Computed values

CeRu3Si2 (space group P6/mmm, hexagonal) / r2SCAN / unit cell volume (Z = 1) 97.44 Å³ / volume per atom 16.24 Å³
ordered PbSe0.5Te0.5 (space group R-3m, rhombohedral) / PET-OMat-S (machine-learned potential) / unit cell volume (hexagonal axes) 783.4 Å³ / number of atoms in the cell 24
AgInSSe (space group R3m, rhombohedral) / PET-OMat-S (machine-learned potential) / unit cell volume (hexagonal axes) 259.8 Å³ / number of atoms in the cell 12
LiFe3O4 (space group C2/m) / r2SCAN+U / unit cell volume 156.2 Å³ / number of formula units Z 2
CoFe3Mn2 (space group Cmmm, orthorhombic) / SOGGA / unit cell volume (12 atoms) 119.7 Å³
Mn4Si (space group C2/m) / r2SCAN / unit cell volume 131.0 Å³ / number of formula units Z 2 / volume per atom 13.10 Å³
MoSi4Ti (space group F222, orthorhombic) / r2SCAN / unit cell volume 328.4 Å³ / number of formula units Z 4
InTa2Se2S2 (space group Imm2) / r2SCAN / unit cell volume (14 atoms) 323.4 Å³
silver metagermanate (space group Cmc2_1, orthorhombic) / MACE-MPA-0 (machine-learned potential) / unit cell volume (Z = 4) 361.0 Å³ / volume per atom 15.04 Å³
CuHf2Nb3Si3 (space group Pnma, orthorhombic) / r2SCAN / unit cell volume (36 atoms) 592.9 Å³
AlN2W (space group P-3m1, trigonal) / PET-OMat-S (machine-learned potential) / unit cell volume 37.50 Å³ / number of atoms in the cell 4
Ni7Pd3 (space group C2/m, monoclinic) / r2SCAN / unit cell volume (20 atoms) 240.0 Å³
zirconium monosilicide (space group Cmmm, orthorhombic) / LDA / unit cell volume (4 atoms) 68.50 Å³ / volume per atom 17.12 Å³
Cu2CdGeSSe3 (space group Cm) / MACE-MPA-0+D3(BJ) (machine-learned potential) / unit cell volume 352.6 Å³ / number of formula units Z 2
Au2LaLiZn2 (space group C2/m, monoclinic) / SevenNet-l3i5 (machine-learned potential) / unit cell volume (Z = 2) 244.4 Å³
BaBiHfO6Rb (space group F-43m, cubic) / r2SCAN / unit cell volume (40 atoms) 587.2 Å³ / volume per atom 14.68 Å³
Mg2LuTaO6 (space group R3) / HSE06 / unit cell volume (hexagonal axes) 344.3 Å³ / number of formula units Z 3
MgGeO2I2 (space group Pmm2) / LDA / unit cell volume (Z = 1) 119.5 Å³
SrSnSe2 (space group R-3m) / PBE / unit cell volume (hexagonal axes, 12 atoms) 360.1 Å³
In4Te3 (space group Pnnm) / PBEsol / unit cell volume (Z = 4) 871.6 Å³
ScZr2Sb (space group I-4) / r2SCAN / unit cell volume (32 atoms) 745.6 Å³
S2SeZn3 (space group C222, orthorhombic) / Stillinger-Weber (force field) (remark: doubtful: it relaxed to a cell whose proportions differ from the given one's by over 8%) / unit cell volume (12 atoms) 233.9 Å³
Ba8Hf3Ta4O24 (space group Cmmm) / r2SCAN / unit cell volume (78 atoms) 1141 Å³
WSSe (space group P-6m2) / r2SCAN+rVV10 / unit cell volume 115.9 Å³ / number of formula units Z 2 / volume per atom 19.31 Å³
LiPd (space group P-6m2) / PET-MAD-S 1.6 (machine-learned potential) / unit cell volume (Z = 1) 27.54 Å³ / volume per atom 13.77 Å³
BeCd3SeTe3 (space group Pmm2, orthorhombic) / r2SCAN-L / unit cell volume (8 atoms) 243.1 Å³
AlB4Y (space group Cmmm, orthorhombic) / r2SCAN / unit cell volume (24 atoms) 244.8 Å³ / volume per atom 10.20 Å³
CsCl-type MnRh / r2SCAN / unit cell volume 27.61 Å³ / number of formula units Z 1
Al4As2PSb (space group P-42m, tetragonal) / r2SCAN / unit cell volume 190.3 Å³ / number of atoms in the cell 8
AgI5Na4 (space group Immm, orthorhombic) / PBEsol / unit cell volume (Z = 2) 627.4 Å³ / volume per atom 31.37 Å³
K2P2Pt (space group Cmcm, orthorhombic) / AM05 / unit cell volume (Z = 4) 528.9 Å³
TiWC (space group P3m1) / PBEsol / unit cell volume (3 atoms) 36.89 Å³